DFT results

With r2SCAN+rVV10 shifted to the HSE06 gap, we obtain for InKS2 (space group #15) an onset of direct absorption at 1 per μm of 3.27 eV, a calculated onset above band gap of 0.03 eV, an onset of direct absorption at 10 per μm of 3.99 eV, a direct absorption at 589 nm of 0.00 per μm and an efficiency of an ideal solar cell 0.5 μm thick by direct absorption of 2.3 %.
Calculations on NbTa2B2 (space group #127) with DFT-r2SCAN yield a states at the Fermi level of 0.24 per eV per atom.
With DFT-HSE06, we obtain for the Al–Ga complex (Al_Ge–Ga_Ge) in rutile GeO2 (remark: the host may rearrange around Al_Ge–Ga_Ge(+1)) a transition level above valence band (+1/0) of 0.02 eV and a transition level below conduction band (+1/0) of 3.71 eV.
Calculations on substitutional Au on the Si site (Au_Si) in β-Si3N4 with DFT-HSE06 yield a zero phonon line (hole capture at charge -3) of 3.37 eV, a relaxation energy (hole capture at charge -3) of 0.99 eV, a mean phonon energy (hole capture at charge -3) of 64 meV, a classical barrier to nonradiative capture (hole capture at charge -3) of 1.43 eV, an emission peak if radiative (hole capture at charge -3) of 2.38 eV and an emission width at 300 K (hole capture at charge -3) of 0.64 eV.
With DFT-HSE06, we obtain for CuRhSnSe4 (space group Imma) a calculated band gap of 0.78 eV.
With DFT-r2SCAN, we obtain for InPt5 (space group #65) a reflectance (450 nm) of 63 %, a reflectance (550 nm) of 67 %, a reflectance (633 nm) of 67 % and a reflectance (650 nm) of 67 %.
With DFT-r2SCAN, we obtain for PuMgBiO6 (space group #163) an electron density of states mass of 2.0 m_e, an effective density of conduction states at 300 K of 7.1e+19 per cm³, a distance to the next conduction band of its spin of 0.10 eV, a hole mass of 2.1 m_e, a hole density of states mass of 4.2 m_e and an effective density of valence states at 300 K of 2.1e+20 per cm³.
Calculations on ordered Mg0.4Cd0.2Zn0.4Se (space group #119) with PET-OMAD-S (machine-learned potential) yield an elastic constant C44 of 24.23 GPa, a Poisson's ratio (Hill average) of 0.347, a longitudinal speed of sound in a polycrystal of 4.121 km/s, a transverse speed of sound in a polycrystal of 1.996 km/s and an elastic Debye temperature of 228.6 K.
Calculations on NaLi3GeO4 (space group I41/a) with r2SCAN shifted to the HSE06 gap yield a refractive index at long wavelengths of 1.62, an electronic permittivity of 2.64, a refractive index at 589 nm of 1.64, a birefringence at long wavelengths of 0.005, a birefringence at 589 nm of 0.005 and a Abbe number of 50.
Calculations on MgAt2 (space group #122) with DFT-HSE06 yield a calculated band gap of 3.55 eV.
With DFT-r2SCAN, we obtain for Pt2Pd3Mg4 (space group #164) a volume of 15.5 Å³/atom.
With r2SCAN+U, we obtain for FeCd2GeO4 (space group #1) a mean electron effective mass of 0.83 m_e.
Calculations on Nb6Sr14O29 (space group #1) with DFT-HSE06 yield a calculated least direct gap of 4.87 eV and a calculated band gap with spin-orbit coupling of 4.81 eV.
Calculations on Sr2CuB2O6 (space group #12) (600 K) with DFT-r2SCAN yield a median speed (heat carriers along the worst direction) of 1.6 km/s and a median lifetime (heat carriers along the worst direction) of 1.1 ps.
Calculations on Hg2RbCl5 (space group #11) with r2SCAN+rVV10 yield a nearest neighbours (Hg–Cl) of 2.32 Å and a nearest neighbours (Rb–Cl) of 3.37 Å.
With r2SCAN with HSE06's shift, we obtain for amorphous Hf62La38 oxide (remark: a learned potential made the glass) a calculated Tauc gap of 5.435 eV and a refractive index at 633 nm of 2.067.
With DFT-r2SCAN, we obtain for KSrCO3F (space group #187) an energy above hull of 8 meV/atom, a cohesive energy of 5.41 eV/atom and a density of 3.04 g/cm³.
With DFT-r2SCAN, we obtain for ZnBa2Si2O7 (space group #15) a highest polar longitudinal frequency of 1051 cm-1.
With DFT-HSE06, we obtain for substitutional Ga on the Ge site (Ga_Ge) in low-temperature Ru2Ge3 (Wyckoff 8d, x = 0.17, y = 0.07, z = 0.59) a transition level above valence band (0/-1) of 0.00 eV and a transition level below conduction band (0/-1) of 0.87 eV.
Calculations on Cr on Ti's site in TiGeO4 (space group P21/c) (in the growth that favours it most) with r2SCAN with HSE06 band edges yield a formation energy with Fermi level at valence band top (charge -1) of 1.56 eV.
With DFT-r2SCAN, we obtain for CrYAs3 (space group #26) a largest spin moment within a sphere of 2.63 μB and a best other order less best altermagnet of -40 meV per magnetic atom.
Calculations on Ti4Sr2O9F2 (space group #12) (300 K) with DFT-r2SCAN yield a cubic forces at classical thermal displacements percent of harmonic of 14, a four phonon percent of heat carrying phonons scattering of 11 and a tunnelling percent of conductivity of 31.
Calculations on Zn3(AsO4)2 (space group P21/c) (at 300 K) with DFT-r2SCAN yield a frequency below which heat is carried in 100 nm grains (50%) of 59 cm-1 and a frequency below which heat is carried in 100 nm grains (90%) of 277 cm-1.
Calculations on ordered AlP0.25As0.25Sb0.5 (space group #156) with HISS yield a calculated widest gap near the Fermi level of 1.389 eV and a calculated gap between filled and empty levels of 1.389 eV.
Calculations on ordered Cd0.5Zn0.5Se0.5S0.5 (space group #160) with DFT-r2SCAN yield an energy above hull of 86 meV/atom, a cohesive energy of 2.79 eV/atom and a density of 5.00 g/cm³.
Calculations on Bi2PtBa2 (space group #12) with r2SCAN+rVV10 yield a mean Bader charge (Ba) of 1.23 e, a mean Bader charge (Pt) of -1.14 e and a mean Bader charge (Bi) of -0.66 e.
Calculations on the 121Sb Mössbauer parameters of ZrCaSb2 (space group #160) with r2SCAN+rVV10 yield a mean isomer shift against InSb of 1.06 mm/s.
With DFT-r2SCAN, we obtain for a neutral O vacancy defect (Vac_O) in Zr4Sr4O11 (space group #6) (1a site (0.57, 0, 0.95), O-rich conditions) a formation energy of 6.52 eV.
Calculations on BaCmAgPo3 (space group #63) with r2SCAN+rVV10 yield an electrons per atom (filled shells, Ba 5p) of 6.0, a band centre from the valence band top (filled shells, Ba 5p) of -13.85 eV, an electrons per atom (filled shells, Cm 6d) of 2.0, a band centre from the valence band top (filled shells, Cm 6d) of -2.98 eV, an electrons per atom (filled shells, Cm 5f) of 7.2 and a band centre from the valence band top (filled shells, Cm 5f) of -3.75 eV.
With DFT-r2SCAN, we obtain for Mo4Zr (space group #87) a width of hyperbolic range of 0.00 eV and a mean interband ε2 from 800 to 2500 nm of 49.
Calculations on RhMn2Cr (space group #123) with DFT-r2SCAN yield a unscreened plasma energy of free electrons of 3.85 eV, a least unscreened plasma energy over polarisations of 3.38 eV, a lowest plasmon of 10.61 eV, a sunlight absorbed by an opaque piece of 46 %, a daylight through a 10 nm film of 26 % and a width of hyperbolic range of 0.00 eV.
Calculations on the cubic ZnAl2O4 (100)/cubic MgS (100) interface with r2SCAN+rVV10 with HSE06 band edges yield a valence offset (film less substrate) of -1.91 eV.